rev-vdW-DF2 predicts that NaSrPbNbO₆ [No. 216] (remark: doubtful) has a hole effective mass (harmonic mean over directions) of 1.467 mₑ.
DFT (r2SCAN) gives Zr₂NiSiP [No. 194] a mean ε2 over 800–2500 nm (interband only, no Drude term) of 23.
DFT (r2SCAN) predicts that the CuIn₂PS₂(116) surface [No. 119] (terminated by InS over CuP, from the bulk band edges) has an E_vac − E_CBM of 4.68 eV.
DFT (r2SCAN) gives CaAg₄Al₈Si [No. 99] a mean ε2 over 800–2500 nm (interband only, no Drude term) of 38.
DFT (r2SCAN) predicts that SrCuSn₂ [No. 63] has a resistivity ρ at 300 K of 23.0 μΩ·cm.
r²SCAN with HSE06 band edges gives interstitial hydrogen (Hᵢ) in Ta₂RuPtSn₂ [No. 122] an E(+1/−1) - E_VBM of 1.25 eV and an E_CBM - E(+1/−1) of 0.20 eV.
r²SCAN+rVV10 predicts that Fm-3m TiN(100) on Pnma SrSnO3(010) (remark: this method failed a lab check: work of separation) has a work of separation (WoS) of 2.37 J/m².
DFT (r2SCAN) gives V3CoNi2 [P4/mmm] a Bader partial charge averaged over V sites of 0.80 e, a Bader partial charge averaged over Co sites of -0.82 e and a Bader partial charge averaged over Ni sites of -0.80 e.
hybrid DFT (HSE06) predicts that TlCeAgS₃ [No. 63] has a calculated direct gap Eg^dir of 1.54 eV, a calculated band-gap energy (incl. SOC) of 1.25 eV and a calculated smallest same-k valence-to-conduction gap with SOC of 1.41 eV.
r²SCAN+rVV10 gives Sc4Bi3 [I-43d] a shear modulus of 35.2 GPa, a Young's modulus E of 90.3 GPa, a transverse contraction ratio of 0.28, a ρ of 7.68 g/cm3, a bulk modulus (K) of 69.6 GPa and an elastic anisotropy (universal index) of 0.12.
hybrid DFT (HSE06) gives MgPbSn₂Te₄ [No. 10] a formation enthalpy of -0.46 eV atom⁻¹.
r²SCAN+rVV10 gives Ni₂Cr₂Se₅ [No. 143] a calculated energy band gap of 0.00 eV.
DFT (r2SCAN) predicts that CrNi₂Ir [No. 119] has a bare conduction-electron plasma energy Ep of 4.18 eV, a lowest principal unscreened plasma frequency of 2.47 eV, a lowest plasmon excitation energy of 23.76 eV, a Q_LSP (−ε′/ε″) at 633 nm of 0.25, a solar absorptivity of the opaque material of 31 % and a daylight transmittance of a 10 nm film of 14 %.
DFT (r2SCAN) predicts that tau-boride Ti₃Ni₂₀B₆ has an absorption cross section per unit volume of a small sphere in water from 400 to 700 nm of 12 μm²/μm³ and an absorption cross section per unit volume of a small sphere in water from 700 to 1350 nm of 3.8 μm²/μm³.
r²SCAN+rVV10 gives ordered GeSe₀.₂₅S₀.₇₅ [No. 2] (600 K) a median group velocity of heat-carrying phonons along the direction of highest thermal conductivity of 1.8 km/s and a median τ of heat-carrying phonons along the κ_max direction of 5.6 ps.
DFT (r2SCAN) gives Cd₂UWO₈ [No. 65] an average electron effective mass of 44.00 mₑ.
r²SCAN with HSE06 band edges predicts that AlN(0001̄) covered by SrVO₃ (remark: this method failed its lab check) has an n-type Schottky barrier height of 4.87 eV and a p-type Schottky barrier height of 0.74 eV.
DFT (r2SCAN) predicts that Rh3CuZn4 [I4/mmm] has a shear modulus of 72.8 GPa, a Young's modulus E of 192 GPa, a transverse contraction ratio of 0.32, a ρ of 10.1 g/cm3, a bulk modulus (K) of 179 GPa and an elastic anisotropy (universal index) of 1.1.
r²SCAN+U predicts that the GaCr(BO₃)₂(101̄4) surface [No. 148] (terminated by 2 O over GaCrB₂O₂) has an occupied surface-state energy referenced to the valence band top of 0.36 eV, an energy of the lowest unoccupied surface state below the CBM of 0.78 eV and an isotropic surface stress f (tensile positive) of 1.9 N/m.
DFT (r2SCAN) gives the 193Ir Mössbauer spectrum of CoIr₂Te₆ [No. 12] an Ir isomer shift δ (vs. Ir metal) of -0.60 mm/s.
As measured, Y2O3 (Ia-3) has a formation enthalpy of -1908.5 kJ/mol. DFT (r2SCAN) gives monoclinic yttrium sesquioxide [No. 12] a formation enthalpy of -3.85 eV atom⁻¹.
B3PW91 predicts that YScCu₂O₄ [No. 164] (-1.2% equibiaxial strain in (0001)) has a calculated direct band gap of 4.230 eV.
r²SCAN+rVV10 predicts that Ba2MgS2Cl2 [I4/mmm] has a volume per atom of 27.4 Å³/atom.
DFT (r2SCAN) gives Y₈P₃NSe₄ [No. 166] a bare conduction-electron plasma energy Ep of 3.47 eV, a lowest principal unscreened plasma frequency of 2.72 eV, a lowest plasmon excitation energy of 16.59 eV, a solar absorptivity of the opaque material of 59 %, a daylight transmittance of a 10 nm film of 75 % and an energy width ΔE of the hyperbolic window of 0.05 eV.